{"formula": "TiTa6CrP8", "sg": "Cmm2", "xc": "PBEsol", "magnetic moment [μB/formula unit]": 0.00}
{"formula": "Re2Hf3Li", "sg": "P-3m1, no. 164", "xc": "PBEsol", "magnetic moment [μB/formula unit]": 0.00}
{"formula": "Ti3Pd3Si2As", "sg": "P-62m", "xc": "r²SCAN", "magnetic moment [μB/formula unit]": 0.00}
{"formula": "GaAl", "sg": "P4/nmm", "xc": "PBEsol", "magnetic moment [μB/formula unit]": 0.00}
{"formula": "WUO6", "sg": "Amm2, no. 38", "xc": "r²SCAN+D4", "magnetic moment [μB/formula unit]": 0.00}
{"formula": "Au6NiLi", "sg": "Fm-3m, no. 225", "xc": "r²SCAN", "magnetic moment [μB/formula unit]": 0.00}
{"formula": "Cu2Sr3BaO6", "sg": "Pmm2, no. 25", "xc": "r²SCAN", "magnetic moment [μB/formula unit]": 0.00}
{"formula": "ThBa2N2", "sg": "P-3m1, no. 164", "xc": "r²SCAN+rVV10", "magnetic moment [μB/formula unit]": 0.00}
{"formula": "Cu2IrRh", "sg": "P4/nmm, no. 129", "xc": "r²SCAN", "magnetic moment [μB/formula unit]": 0.00}
{"formula": "VTi2N3", "sg": "P-3m1, no. 164", "xc": "r²SCAN", "magnetic moment [μB/formula unit]": 0.00}
{"formula": "PbSr", "sg": "Cmcm, no. 63", "xc": "r²SCAN+rVV10", "magnetic moment [μB/formula unit]": 0.00}
{"formula": "Co4MnP", "sg": "Pmn21, no. 31", "xc": "r²SCAN", "magnetic moment [μB/formula unit]": 10.11}
{"formula": "Ga2Ni3Mn", "sg": "P-3m1, no. 164", "xc": "PBEsol+SOC", "remark": "other calculations of this phase find no net moment", "magnetic moment [μB/formula unit]": 3.90}
{"formula": "Ba2Co4Ge3As", "sg": "Amm2", "xc": "r²SCAN", "magnetic moment [μB/formula unit]": 0.00}
{"formula": "FeCrSrP2", "sg": "I-4m2, no. 119", "xc": "PBEsol", "remark": "other calculations of this phase find no net moment", "magnetic moment [μB/formula unit]": 2.37}
{"formula": "Mn2Se2S", "sg": "R-3m, no. 166", "xc": "r²SCAN+rVV10", "magnetic moment [μB/formula unit]": 8.0}